Formula & Space group & Method & Result \\
\hline
trigonal BaTiP$_2$O$_8$ & P$\bar{3}$m1 & hybrid DFT (HSE06) & unit cell volume 169.6 Å³; number of atoms in the cell 12 \\
monoclinic Cd$_5$ZnO$_6$ & C2/m & revPBE & unit cell volume (24 atoms) 320.9 Å³; volume per atom 13.37 Å³ \\
IrSbP & P21/c & SevenNet-0 (machine-learned potential) & unit cell volume 230.6 Å³; number of atoms in the cell 12; volume per atom 19.22 Å³ \\
trigonal Ga$_3$SbTe$_2$ & P$\bar{3}$m1 & PET-OMat-S (machine-learned potential) & unit cell volume 152.0 Å³; number of formula units Z 1; volume per atom 25.33 Å³ \\